DFT results

formula, symmetry, case, method, remark, result
Ni7Pt5, C222, -, r2SCAN + SOC, -, magnetic polarization J (spin only) 0.52 T
RuBi4Br2, C2/m, -, r2SCAN+rVV10, -, ΔHf -0.33 eV/atom
Ag2CdO4, I4_1/a, -, DFT (r2SCAN), -, density of states effective mass for electrons 3.0 mₑ; effective density of states in the conduction band at 300 K 1.3e+20 cm⁻³; energy separation between the two lowest conduction bands 0.75 eV; effective mass of a hole (m*h) 5.0 mₑ; DOS effective mass m*_DOS (holes) 15 mₑ; valence-band effective DOS at 300 K 1.4e+21 cm⁻³
ZnBeO2, I-42d, -, HSEsol, without LO-TO splitting, highest Γ-point phonon frequency 739 cm-1
barium trimolybdate, P2_1/c, -, DFT (r2SCAN), -, elastic modulus c46 -2.2 GPa
BaCa3Si10O6N12, P1, -, DFT (r2SCAN), -, hole effective mass at 16° from the normal to the ac plane 0.87 mₑ; hole effective mass along a 4.4 mₑ
TlMnRuO6, P312, -, DFT (r2SCAN), -, ⟨μ_spin(Mn)⟩ including induced moments 2.91 μB; ⟨μ_spin(Ru)⟩ including induced moments 2.73 μB
Sr2SbI, R-3m, -, PET-OMat-S (machine-learned potential), -, ΔHf -1.38 eV/atom
TlBr2, Pnna, -, r2SCAN + SOC, -, "thermopower S (undoped, T = 900 K) -846 μV/K"
rhombohedral copper scandium oxide, -, temperature: 300, Boltzmann equation in the hybrid HSE06, -, κL anisotropy (max/min) at 300 K from the HSE06 phonon BTE 1.85; average phonon linewidth-to-frequency ratio at 300 K from the Boltzmann transport equation with HSE06 1.18 %; off-diagonal fraction κOD/κL at 300 K from phonon Boltzmann transport at the HSE06 level 0.46 %
Ba4LaTa3O12, Im-3m, -, hybrid DFT (HSE06), -, calculated VBM–CBM gap 0.00 eV
Rh4PdPt2, R-3m, -, DFT (r2SCAN), -, average net Bader charge per Rh atom 0.08 e; average net Bader charge per Pd atom -0.03 e; average net Bader charge per Pt atom -0.15 e